DFT results

crystal	symmetry	method	volume of the conventional unit cell [Å³]	number of atoms in the cell
orthorhombic Ni₃GeS₄	No. 25	PBEsol	130.6	8